DFT results

When P4/nmm LaOBr(001) on P63mc CdSe(10-10) is calculated with r2SCAN+rVV10, the interfacial work of separation is 0.274 J m⁻², the shortest film–substrate distance is 3.48 angstrom and the potential step due to the interface dipole is 0.0737 eV.
We ran r2SCAN+rVV10 on Pna21 MgSiN2(100) on Pmc21 AlGaN2(010) [wurtzite (10-10)] and found that its interfacial work of separation is 4.15 J m⁻², its shortest film–substrate distance is 1.80 angstrom and its potential step due to the interface dipole is -0.73 eV.
When R-3c InF3(01-12) on P-3m1 Mg3Nb6O11(0001) is calculated with r2SCAN+rVV10, the interfacial work of separation is 2.13 J m⁻² and the shortest film–substrate distance is 1.93 angstrom.
When Pnma CaSnO3(010) on P4mm BaTiO3(100) is calculated with r2SCAN+rVV10, the interfacial work of separation is 2.84 J m⁻², the shortest film–substrate distance is 1.92 angstrom and the potential step due to the interface dipole is -1.91 eV.
When Fd-3m La2Zr2O7(110) on Fm-3m RbI(110) is calculated with r2SCAN+rVV10, the interfacial work of separation is 0.404 J m⁻², the shortest film–substrate distance is 2.93 angstrom and the potential step due to the interface dipole is 0.242 eV.
When Fm-3m Pt(110) on I-42d MgGeP2(110) is calculated with r2SCAN+rVV10 (remark: this method failed a lab check: work of separation), the interfacial work of separation is 3.70 J m⁻².
When Fm-3m Cu(110) on C2/c Nb2O5(100) is calculated with r2SCAN+rVV10 (remark: this method failed a lab check: work of separation), the interfacial work of separation is 1.04 J m⁻².
When Pm-3m CsAu(110) on F-43m NdPdBi(110) is calculated with r2SCAN+rVV10, the interfacial work of separation is 0.90 J m⁻², the shortest film–substrate distance is 2.70 angstrom and the potential step due to the interface dipole is -1.65 eV.